First-principles data

At the r²SCAN+rVV10 level, CaLaCuTeSe2 (Cmcm) shows a field gradient Vzz (Ca) of -1.68 ×10²¹ V/m², a field gradient's asymmetry (Ca) of 0.23, a quadrupole coupling size (Ca) of 1.65 MHz, a highest NQR line (Ca) of 0.352 MHz, a field gradient Vzz (La) of 4.61 ×10²¹ V/m² and a field gradient's asymmetry (La) of 0.06.
At the HSE level, BaLu2O4 (Pnma) shows a lattice thermal conductivity in its best direction at 300 K by the Boltzmann equation in HSE06 of 10.12 W/(m K).
According to HSE, CsSbO(OH)4 (P-1) has a calculated least direct gap of 5.48 eV, a calculated band gap with spin-orbit coupling of 5.43 eV and a calculated least direct gap with spin-orbit coupling of 5.49 eV.
According to GGA-PBEsol, V2Pd8NiRu (C2/m) ([010] axis strained uniaxially by +1.6%) has a lowest optical phonon at the zone centre (negative if imaginary) of -58.81 cm⁻¹.
According to r²SCAN, HfGa3Al2 (Cmmm) has a states at the Fermi level per eV per atom of its element (Hf 5d) of 0.67, a states at the Fermi level per eV per atom of its element (Ga 4s) of 0.089, a states at the Fermi level per eV per atom of its element (Ga 4p) of 0.20 and a states at the Fermi level per eV per atom of its element (Al 3p) of 0.22.
According to r²SCAN+rVV10, CoPtTe4 (P2/m) has a shear modulus of 31.4 GPa, a Young's modulus of 79.3 GPa, a Poisson ratio of 0.26, a density of 8.91 g/cm³, a hydrostatic bulk modulus of 48.0 GPa and a universal anisotropy index of 1.6.
According to r²SCAN, MgIn2GeN4 (I-42m) (at 600 K) has a cubic forces at classical thermal displacements percent of harmonic of 22, a four phonon percent of heat carrying phonons scattering of 9 and a tunnelling percent of conductivity of 1.
According to r²SCAN+rVV10, Rb2MoH4Br2 (I4/mmm) has a density of states within about 0.2 eV of the Fermi level of 0.598 states/eV per atom, a spin polarisation near the Fermi level of 99.74 % and a largest spin moment on one atom of 1.112 μB.
According to r²SCAN, BaHfN2 (I-42d) has a volume of 19.1 Å³ per atom.
At the r²SCAN+rVV10 level, Cs2ThSe3 (C2/m) shows a hole mass (at 17° from a) of 0.93 m_e, a hole mass (along b) of 1.6 m_e and a hole mass (at 17° from the normal to the ab plane) of 5.0 m_e.
At the r²SCAN level, y-Y2Si2O7 shows a bulk over shear modulus of 1.83, a longitudinal sound speed of 7.01 km/s, a transverse sound speed of 3.94 km/s, a mean sound speed of 4.39 km/s, a Debye temperature of 557 K and a minimum lattice thermal conductivity of 1.5 W/(m K).
At the r²SCAN+rVV10 level, In2Ta3Te6 (R32) shows a states at Fermi level with spin-orbit coupling of 0.36 per eV per atom.